DFT results

Li8GdAg in P4mm by r2SCAN → magnetic moment 0.00 μB/formula unit
Tl2MnF4 in I4/mmm by LDA+U (remark: other calculations of this phase find no net moment) → magnetic moment 5.00 μB/formula unit
InGeTe in R-3m, #166 by r2SCAN+rVV10 → magnetic moment 0.00 μB/formula unit
CsCrSe2 in R-3m by r2SCAN (remark: other calculations of this phase find no net moment) → net moment per formula unit 3.0 μB
RbMnZrF<sub>7</sub> in Cmcm, #63 by PBE+U (remark: other calculations of this phase find no net moment) → net moment 5.0 μB/formula unit
BaSrNi<sub>2</sub>O<sub>6</sub> in Fm-3m, #225 by HSE12s (remark: doubtful) → net magnetic moment 0.00 μB per formula unit
La<sub>2</sub>VNiO<sub>6</sub> in R-3, #148 by HSE06 (remark: not the ground state) → magnetic moment per formula unit 3.0 μB
MnIrO4 in Cmmm by r2SCAN+rVV10 → total spin moment 2.08 μB per formula unit